Task: estimate the HSE06 result for NaCd₂InS₄ (#8).
Answer: unit cell volume (Z = 2) 417.3 Å³

Q: What does r2SCAN give for Ti3Cu4Si4 (Immm)?
A: The conventional cell volume is 297.9 Å³ and the number of atoms in the cell is 22.

Q: What does r2SCAN+U give for Sr₂FeUO₆ (#14)?
A: The cell volume V is 281.0 Å³, the number of formula units Z is 2 and the volume per atom is 14.05 Å³.

Task: estimate the r2SCAN result for Ti₂TaAl₃ (#65).
Answer: unit cell volume (12 atoms) 193.8 Å³

Task: estimate the PBE result for hcp Cu (P63/mmc).
Answer: volume of the unit cell 23.76 Å³, number of atoms in the cell 2 and volume per atom 11.88 Å³

Task: estimate the PET-OMat-S (machine-learned potential) result for CoNiSi₄ (#12).
Answer: cell volume (Z = 4) 310.7 Å³

Q: What does PET-MAD-S 1.6 (machine-learned potential) give for Zn₂Sn₂P₃As (#5)?
A: The volume of the unit cell is 372.7 Å³ and the number of atoms in the cell is 16.

Q: What does PBEsol give for cubic Rb₂Se?
A: The cell volume is 500.8 Å³ and the number of formula units Z is 4.